MS0 predicts that Co2VGeSi2 (P4/mmm, no. 123) (remark: doubtful; another spin order may be lower) has a magnetic moment of 0.66 μB per formula unit. DFT (r2SCAN) predicts that Sr2AgTcO6 (P21/c, no. 14) has a total magnetic moment of 0.00 μB/formula unit.